{"formula": "non-crystalline silicon calcium oxynitride (Ca/(Si+Ca) = 0.44, N/(N+O) = 0.31)", "xc": "r²SCAN+rVV10", "remark": "a learned potential made the glass", "harmonic phonon specific heat at 500 K [kJ/(kg K)]": 0.899, "harmonic phonon specific heat at 600 K [kJ/(kg K)]": 0.945}
{"formula": "non-crystalline Sn0.64Ga0.27Mg0.09O1.78", "xc": "r²SCAN+rVV10", "remark": "a learned potential made the glass", "harmonic phonon specific heat at 500 K [kJ/(kg K)]": 0.490, "harmonic phonon specific heat at 600 K [kJ/(kg K)]": 0.507}
{"formula": "amorphous In49Sn39Si12 oxide", "xc": "r²SCAN+rVV10", "remark": "a learned potential made the glass", "harmonic phonon specific heat at 100 K [kJ/(kg K)]": 0.166, "harmonic phonon specific heat at 150 K [kJ/(kg K)]": 0.244, "harmonic phonon specific heat at 200 K [kJ/(kg K)]": 0.304, "harmonic phonon specific heat at 250 K [kJ/(kg K)]": 0.350, "harmonic phonon specific heat at 300 K [kJ/(kg K)]": 0.384, "harmonic phonon specific heat at 400 K [kJ/(kg K)]": 0.428}
{"formula": "non-crystalline Ti0.6Pb0.4O1.6", "xc": "r²SCAN+rVV10", "remark": "a learned potential made the glass", "harmonic phonon specific heat at 100 K [kJ/(kg K)]": 0.174, "harmonic phonon specific heat at 150 K [kJ/(kg K)]": 0.245, "harmonic phonon specific heat at 200 K [kJ/(kg K)]": 0.299, "harmonic phonon specific heat at 250 K [kJ/(kg K)]": 0.339, "harmonic phonon specific heat at 300 K [kJ/(kg K)]": 0.368, "harmonic phonon specific heat at 400 K [kJ/(kg K)]": 0.405}
{"formula": "amorphous Al61Ti39 oxide", "xc": "r²SCAN+rVV10", "remark": "a learned potential made the glass", "harmonic phonon specific heat at 500 K [kJ/(kg K)]": 0.918, "harmonic phonon specific heat at 600 K [kJ/(kg K)]": 0.962}
{"formula": "non-crystalline B0.78N0.22 (ρ = 2.094 g/cm³)", "xc": "r²SCAN+rVV10", "remark": "a learned potential made the glass; the alloy has partly unmixed", "harmonic phonon specific heat at 500 K [kJ/(kg K)]": 1.54, "harmonic phonon specific heat at 600 K [kJ/(kg K)]": 1.69}
{"formula": "non-crystalline Sn0.64Ga0.2Si0.16O1.9", "xc": "r²SCAN+rVV10", "remark": "a learned potential made the glass", "harmonic phonon specific heat at 100 K [kJ/(kg K)]": 0.170, "harmonic phonon specific heat at 150 K [kJ/(kg K)]": 0.257, "harmonic phonon specific heat at 200 K [kJ/(kg K)]": 0.326, "harmonic phonon specific heat at 250 K [kJ/(kg K)]": 0.379, "harmonic phonon specific heat at 300 K [kJ/(kg K)]": 0.419, "harmonic phonon specific heat at 400 K [kJ/(kg K)]": 0.473}
{"formula": "amorphous Al56Hf33Si11 oxynitride with 50% N", "xc": "r²SCAN+rVV10", "remark": "a learned potential made the glass", "harmonic phonon specific heat at 500 K [kJ/(kg K)]": 0.512, "harmonic phonon specific heat at 600 K [kJ/(kg K)]": 0.538}
{"formula": "non-crystalline silicon-carbon-hydrogen (56 at.% Si, 10 at.% C and 34 at.% H, ρ = 2.097 g/cm³)", "xc": "r²SCAN+rVV10", "remark": "a learned potential made the glass; the alloy has partly unmixed", "harmonic phonon specific heat at 500 K [kJ/(kg K)]": 1.06, "harmonic phonon specific heat at 600 K [kJ/(kg K)]": 1.12}
{"formula": "amorphous Si62Al27Ca11 oxynitride with 37% N", "xc": "r²SCAN+rVV10", "remark": "a learned potential made the glass", "harmonic phonon specific heat at 100 K [kJ/(kg K)]": 0.224, "harmonic phonon specific heat at 150 K [kJ/(kg K)]": 0.380, "harmonic phonon specific heat at 200 K [kJ/(kg K)]": 0.516, "harmonic phonon specific heat at 250 K [kJ/(kg K)]": 0.631, "harmonic phonon specific heat at 300 K [kJ/(kg K)]": 0.726, "harmonic phonon specific heat at 400 K [kJ/(kg K)]": 0.866}
{"formula": "a-Fe0.67P0.18Si0.1Ni0.05", "xc": "r2SCAN", "remark": "a learned potential made the glass", "harmonic phonon specific heat at 500 K [kJ/(kg K)]": 0.491, "harmonic phonon specific heat at 600 K [kJ/(kg K)]": 0.497}
{"formula": "amorphous Si50La33Ti17 oxide", "xc": "r²SCAN+rVV10", "remark": "a learned potential made the glass", "harmonic phonon specific heat at 500 K [kJ/(kg K)]": 0.609, "harmonic phonon specific heat at 600 K [kJ/(kg K)]": 0.638}
{"formula": "non-crystalline Sn0.58In0.31Ge0.11O1.85", "xc": "r²SCAN+rVV10", "remark": "a learned potential made the glass", "harmonic phonon specific heat at 100 K [kJ/(kg K)]": 0.161, "harmonic phonon specific heat at 150 K [kJ/(kg K)]": 0.238, "harmonic phonon specific heat at 200 K [kJ/(kg K)]": 0.299, "harmonic phonon specific heat at 250 K [kJ/(kg K)]": 0.344, "harmonic phonon specific heat at 300 K [kJ/(kg K)]": 0.378, "harmonic phonon specific heat at 400 K [kJ/(kg K)]": 0.421}
{"formula": "non-crystalline Si0.57K0.3P0.13O1.61", "xc": "r²SCAN+rVV10", "remark": "a learned potential made the glass", "harmonic phonon specific heat at 100 K [kJ/(kg K)]": 0.325, "harmonic phonon specific heat at 150 K [kJ/(kg K)]": 0.459, "harmonic phonon specific heat at 200 K [kJ/(kg K)]": 0.566, "harmonic phonon specific heat at 250 K [kJ/(kg K)]": 0.655, "harmonic phonon specific heat at 300 K [kJ/(kg K)]": 0.729, "harmonic phonon specific heat at 400 K [kJ/(kg K)]": 0.841}
{"formula": "non-crystalline Sn0.46In0.24Ge0.22Al0.08O1.84", "xc": "r²SCAN+rVV10", "remark": "a learned potential made the glass", "harmonic phonon specific heat at 100 K [kJ/(kg K)]": 0.168, "harmonic phonon specific heat at 150 K [kJ/(kg K)]": 0.251, "harmonic phonon specific heat at 200 K [kJ/(kg K)]": 0.316, "harmonic phonon specific heat at 250 K [kJ/(kg K)]": 0.366, "harmonic phonon specific heat at 300 K [kJ/(kg K)]": 0.404, "harmonic phonon specific heat at 400 K [kJ/(kg K)]": 0.453}
{"formula": "non-crystalline Ge0.55Ta0.45O2.23", "xc": "r²SCAN+rVV10", "remark": "a learned potential made the glass", "harmonic phonon specific heat at 500 K [kJ/(kg K)]": 0.443, "harmonic phonon specific heat at 600 K [kJ/(kg K)]": 0.461}
{"formula": "amorphous Si59Zn23Y11Na7 oxide", "xc": "r²SCAN+rVV10", "remark": "a learned potential made the glass", "harmonic phonon specific heat at 100 K [kJ/(kg K)]": 0.262, "harmonic phonon specific heat at 150 K [kJ/(kg K)]": 0.386, "harmonic phonon specific heat at 200 K [kJ/(kg K)]": 0.483, "harmonic phonon specific heat at 250 K [kJ/(kg K)]": 0.562, "harmonic phonon specific heat at 300 K [kJ/(kg K)]": 0.625, "harmonic phonon specific heat at 400 K [kJ/(kg K)]": 0.719}
{"formula": "Al2O3-P2O5-B2O3 glass (molar ratio 64:25:11)", "xc": "r²SCAN+rVV10", "remark": "a learned potential made the glass", "harmonic phonon specific heat at 500 K [kJ/(kg K)]": 1.00, "harmonic phonon specific heat at 600 K [kJ/(kg K)]": 1.07}
{"formula": "non-crystalline La0.4Ta0.35Al0.25O1.85", "xc": "r²SCAN+rVV10", "remark": "a learned potential made the glass", "harmonic phonon specific heat at 500 K [kJ/(kg K)]": 0.407, "harmonic phonon specific heat at 600 K [kJ/(kg K)]": 0.421}
{"formula": "amorphous Sn71Al29 oxide", "xc": "r²SCAN+rVV10", "remark": "a learned potential made the glass", "harmonic phonon specific heat at 100 K [kJ/(kg K)]": 0.159, "harmonic phonon specific heat at 150 K [kJ/(kg K)]": 0.249, "harmonic phonon specific heat at 200 K [kJ/(kg K)]": 0.323, "harmonic phonon specific heat at 250 K [kJ/(kg K)]": 0.380, "harmonic phonon specific heat at 300 K [kJ/(kg K)]": 0.423, "harmonic phonon specific heat at 400 K [kJ/(kg K)]": 0.479}
{"formula": "a-Fe0.75B0.18Co0.07", "xc": "r2SCAN", "remark": "a learned potential made the glass", "harmonic phonon specific heat at 100 K [kJ/(kg K)]": 0.233, "harmonic phonon specific heat at 150 K [kJ/(kg K)]": 0.332, "harmonic phonon specific heat at 200 K [kJ/(kg K)]": 0.391, "harmonic phonon specific heat at 250 K [kJ/(kg K)]": 0.427, "harmonic phonon specific heat at 300 K [kJ/(kg K)]": 0.450, "harmonic phonon specific heat at 400 K [kJ/(kg K)]": 0.476}
{"formula": "non-crystalline hafnium lanthanum yttrium oxynitride (La/(Hf+La+Y) = 0.23, Y/(Hf+La+Y) = 0.07, N/(N+O) = 0.43)", "xc": "r²SCAN+rVV10", "remark": "a learned potential made the glass", "harmonic phonon specific heat at 100 K [kJ/(kg K)]": 0.124, "harmonic phonon specific heat at 150 K [kJ/(kg K)]": 0.175, "harmonic phonon specific heat at 200 K [kJ/(kg K)]": 0.215, "harmonic phonon specific heat at 250 K [kJ/(kg K)]": 0.244, "harmonic phonon specific heat at 300 K [kJ/(kg K)]": 0.265, "harmonic phonon specific heat at 400 K [kJ/(kg K)]": 0.291}
{"formula": "amorphous Si63Al28B9 oxynitride with 37% N", "xc": "r²SCAN+rVV10", "remark": "a learned potential made the glass", "harmonic phonon specific heat at 500 K [kJ/(kg K)]": 0.994, "harmonic phonon specific heat at 600 K [kJ/(kg K)]": 1.06}
{"formula": "non-crystalline Se0.54Te0.25Si0.15Ge0.06", "xc": "r²SCAN+rVV10", "remark": "a learned potential made the glass", "harmonic phonon specific heat at 100 K [kJ/(kg K)]": 0.201, "harmonic phonon specific heat at 150 K [kJ/(kg K)]": 0.238, "harmonic phonon specific heat at 200 K [kJ/(kg K)]": 0.258, "harmonic phonon specific heat at 250 K [kJ/(kg K)]": 0.271, "harmonic phonon specific heat at 300 K [kJ/(kg K)]": 0.279, "harmonic phonon specific heat at 400 K [kJ/(kg K)]": 0.287}